Computed values

compound; symmetry; system; functional; remark; net spin moment [μB/atom]
monoclinic Tl₂CeU₂S₆; C2/m; -; r²SCAN+rVV10; -; 0.55
rhombohedral Ba₃CeTiS₆; R3̄c; -; r²SCAN+rVV10; -; 0.09
trigonal Ta₂NbTe₂S₄; P3m1; -; r²SCAN+rVV10; -; 0.06
Pb2FeWO6; Fm-3m; on the lattice of Ba2FeWO6; AM05; -; 0.40
orthorhombic Ag₂SiTe₂Se; Cmc2₁; -; r²SCAN+rVV10; -; 0.00
rhombohedral GaNpCl₄; R3̄m; -; r²SCAN+rVV10; -; 0.67
Cs8HgTl4In6; R3c; -; r²SCAN+rVV10; -; 0.00
TiRhCoGe; R3m; -0.8% biaxial strain in the (0001) plane; HSE06; -; 0.00
CuSiO3; Pmma; -; LAK; not the ground state; 0.20
NbRu5Ga4; P4/mmm; -; r2SCAN; -; 0.00
monoclinic C₄H₄CoN₂O₁₀V₄; P2₁/m; -; r²SCAN+rVV10; -; 0.20
Fe3Ni12Cu; P4/mmm; -; r2SCAN; -; 1.09
triclinic TcCl₂F₅; P1̄; -; r²SCAN+rVV10; -; 0.00
monoclinic BaFe₂Se₃; Pm; -; r²SCAN+rVV10; -; 0.00
DyY2Si6; R-3m; -; WC; doubtful: the run may have ended in a false, metastable or unconverged electronic or spin state; 0.00
CaLa2N; R3m; -; r²SCAN+rVV10; -; 0.23
VF₃; -; two-dimensional crystal; HSE06; -; 0.50
rhombohedral Mg₂NiIrO₆; R3; -; r2SCAN; -; 0.10
tetragonal MgFeRuP₂; I4̄m2; -; r2SCAN; -; 0.00
Mn3RuSi4; R3; -; r2SCAN; -; 0.88
monoclinic AgHgGe₂O₆; C2/c; -; r2SCAN; -; 0.00
orthorhombic Fe₂Zn; Cmcm; -; r2SCAN; -; 1.63
orthorhombic Ba₂CoO₃; Immm; -; PBEsol; -; 0.25
MgHf2; P-3m1; -; r2SCAN; -; 0.00
rhombohedral Li₃CuF₆; R3̄; -; r²SCAN+U+rVV10; the magnetic order is undecided; 0.00
rhombohedral MgFeF₆; R3̄; -; PBEsol+SOC; -; 0.50
monoclinic La₈CoCu₂; C2/m; -; r2SCAN; -; 0.00
antiferroelectric PbZrO₃; -; -; BEEF-vdW; -; 0.00
Cu3Mn4O12; Im-3; -; r²SCAN+U; -; 0.04
orthorhombic PtAlNbO₆; Pbcn; -; r2SCAN; -; 0.00
cubic MnIrCoAl; F4̄3m; -; PBEsol; -; 1.00
MnSc2S4; C2/m; -; r2SCAN; -; 0.00